Computed values

Task: estimate the r2SCAN+SOC result for AsCuPd in P4/nmm.
Answer: unit cell volume (6 atoms) 89.35 Å³ and volume per atom 14.89 Å³

Task: estimate the r2SCAN result for NaTi2TaN4 in P63/mmc.
Answer: unit cell volume (Z = 2) 168.3 Å³ and volume per atom 10.52 Å³

Q: What does r2SCAN+rVV10 give for CrFeS₃ in Pnma?
A: The unit cell volume (Z = 4) is 364.2 Å³ and the volume per atom is 18.21 Å³.

Task: estimate the SevenNet-0 (machine-learned potential) result for CaGdSSe in P4mm (remark: not the ground state).
Answer: unit cell volume 192.2 Å³ and number of atoms in the cell 8

Q: What does PET-MAD-S 1.6 (machine-learned potential) give for CaInP₂Rb in P-4m2?
A: The unit cell volume is 172.2 Å³, the number of formula units Z is 1 and the volume per atom is 34.43 Å³.

Task: estimate the WC result for AgIn₃La₂ in P3m1.
Answer: unit cell volume 159.6 Å³ and number of atoms in the cell 6

Task: estimate the r2SCAN result for Nb2SeS in P-6m2.
Answer: unit cell volume (4 atoms) 66.84 Å³

Task: estimate the LDA result for LiRh2Ge in Immm.
Answer: unit cell volume 97.86 Å³ and number of formula units Z 2

Q: What does r2SCAN give for LiNaNb₂Se₄ in P-3m1?
A: The unit cell volume is 154.0 Å³, the number of formula units Z is 1 and the volume per atom is 19.26 Å³.

Q: What does r2SCAN give for IrLu₂Rh in Fm-3m?
A: The unit cell volume is 296.3 Å³ and the number of atoms in the cell is 16.

Q: What does PET-OMat-S (machine-learned potential) give for NiHgF6 in R-3?
A: The unit cell volume (hexagonal axes, 24 atoms) is 326.3 Å³ and the volume per atom is 13.59 Å³.

Task: estimate the r2SCAN result for HfO₄Ra₂ in I4/mmm.
Answer: unit cell volume (Z = 2) 247.2 Å³

Q: What does PET-OMat-S (machine-learned potential) give for Cs₂PdSb₂ in Cmcm?
A: The unit cell volume (20 atoms) is 824.9 Å³ and the volume per atom is 41.24 Å³.

Task: estimate the r2SCAN result for KNb₂O₆Rb in P4/mmm.
Answer: unit cell volume 129.8 Å³ and number of atoms in the cell 10

Q: What does PET-OMAD-S+D3(BJ) (machine-learned potential) give for MgSe₆Zn₅ in Pmm2?
A: The unit cell volume is 266.8 Å³ and the number of formula units Z is 1.

Task: estimate the PET-MAD-S 1.6 (machine-learned potential) result for Cs₂F₆InSc in Fm-3m.
Answer: unit cell volume (40 atoms) 811.2 Å³